Computed values

r²SCAN predicts that Ca2In [Pnma] has a conventional cell volume of 385.4 Å³ and a number of formula units Z of 4.